monoclinic Sr2Ru2Si2C (C2/m) by r²SCAN => reflectance at a wavelength of 450 nm 41 %, reflectance at a wavelength of 550 nm 42 %, reflectance at a wavelength of 633 nm 42 %, reflectance at a wavelength of 650 nm 41 %
tetragonal Sn3O4 (P42/mbc) by r²SCAN => formation energy -1.56 eV atom⁻¹
Na2SrZnAs2 (Pmc21) by r²SCAN => hole effective mass along [100] 0.20 m_e, hole eff. mass (c direction) 1.2 m_e, m_h* along b 16 m_e
orthorhombic NiPd6In5 (Immm) by r²SCAN => nearest-neighbour Pd–In distance 2.72 Å, nearest-neighbour Ni–Pd distance 2.74 Å
I4/mcm W2B(101) on Ibam Ba2ZnSb2(110) by r²SCAN+rVV10 => shortest interatomic distance across the interface 2.73 Å, dipole potential step across the interface 2.21 eV
Rb3Cd2Cl2F5 (I4/mmm) by r²SCAN => bulk modulus 36 GPa
monoclinic Cr3S4, (20-1) surface, S termination above Cr by r²SCAN => scalar surface stress ½ Tr f (positive if tensile) 1.2 N/m
C10H10Br2Cl4CuN2 (C2/c) by r²SCAN+rVV10 => effective density of states for holes at T = 300 K 1.1e+21 cm^-3, splitting between the top valence band and the next same-spin band 0.00 eV, energy spacing ΔE between the α- and β-spin valence-band tops 0.07 eV